First-principles data

DFT-PBEsol predicts that Li2CdSn (F-43m) has a unit cell volume of 302.1 Å³ and a number of atoms in the cell of 16.
DFT (r2SCAN) gives weissbergite (TlSbS2) (P-1) a unit-cell volume (16 atoms) of 447.4 Å³.
DFT (r2SCAN) gives MoFeAs2 (Pmc21) a cell volume V (Z = 2) of 123.0 Å³.
GFN1-xTB (tight binding) gives B2AsN (P-4m2) a conventional cell volume (4 atoms) of 38.25 Å³.
PET-MAD-S 1.6 (machine-learned potential) predicts that HfNbC2 (P-6m2) has a volume of the conventional unit cell (Z = 1) of 47.56 Å³.
DFT-PBEsol gives Mn2Pt3Cu (P4/mmm) a conventional cell volume of 81.86 Å³ and a number of atoms in the cell of 6.
LAK predicts that wurtzite boron nitride has a volume of the unit cell (4 atoms) of 23.92 Å³ and a volume per atom of 5.979 Å³.
r2SCAN+U gives Ca2MnO3 (Pmmn) a cell volume of 153.7 Å³, a number of formula units Z of 2 and a volume per atom of 12.81 Å³.
DFT (r2SCAN) gives CaCrGe3 (P63/mmc) a unit cell volume (10 atoms) of 188.4 Å³ and a volume per atom of 18.84 Å³.
r2SCAN+rVV10 predicts that AgAlSiSe4 (I-4) has a unit cell volume (Z = 2) of 349.3 Å³.
DFT-PBEsol gives InGaSb2 (P3m1) a cell volume V of 125.4 Å³ and a number of formula units Z of 1.
rev-vdW-DF2 predicts that GeH4 (monogermane) (C2/c) (remark: doubtful) has a cell volume of 263.1 Å³ and a number of formula units Z of 4.
DFT-PBE predicts that H2Si2CO3 (C2) has a unit cell volume of 190.9 Å³ and a number of atoms in the cell of 16.
DFT (r2SCAN) predicts that Ac2V2O3Te2 (I4/mmm) has a volume of the conventional unit cell of 368.8 Å³, a number of formula units Z of 2 and a volume per atom of 20.49 Å³.
rVV10 predicts that ordered PtTe0.5S1.5 (P-3m1) has a conventional cell volume (12 atoms) of 259.4 Å³.
DFT (r2SCAN) predicts that La2MnN3 (P1) has a cell volume V (24 atoms) of 367.0 Å³.
DFT (LDA) gives ordered Fe3Al0.5Ga0.5Si2 (P6/mmm) a conventional cell volume of 152.2 Å³, a number of atoms in the cell of 12 and a volume per atom of 12.68 Å³.
DFT (r2SCAN) predicts that Rh2TlIn (Fm-3m) has a volume of the unit cell (16 atoms) of 272.5 Å³.
HISS gives Ni2Ge (P63/mmc) a volume of the conventional unit cell (Z = 2) of 67.49 Å³.
DFT-PBEsol predicts that Al2B3N5 (R3m) has a volume of the conventional unit cell (hexagonal axes, 30 atoms) of 230.4 Å³.
PET-OMAD-S (machine-learned potential) predicts that Pt2PdZn4 (I4/mmm) has a unit cell volume (14 atoms) of 213.1 Å³.
DFT (LDA) gives TiSi3C4 (Pmm2) a unit cell volume of 86.43 Å³ and a number of formula units Z of 1.
DFT (r2SCAN) gives CaCN2 (calcium carbodiimide) (Cmc21) a volume of the conventional unit cell (Z = 4) of 184.5 Å³ and a volume per atom of 11.53 Å³.
PBEsol+D3 predicts that SrAg2S2 (I4/mmm) has a volume of the unit cell (Z = 2) of 199.3 Å³ and a volume per atom of 19.93 Å³.